orthorhombic Au$_{8}$Zn (Immm, No. 71)
functional: DFT (r2SCAN)
reflectance (λ = 450 nm): 38 %
reflectance (λ = 550 nm): 71 %
reflectance (λ = 633 nm): 89 %
reflectance (λ = 650 nm): 89 %

tetragonal Hf$_{2}$ZrCu (P4/mmm, No. 123)
functional: DFT (r2SCAN)
ε″ (interband, 3 eV): 13
ε″ (interband, 5 eV): 8.9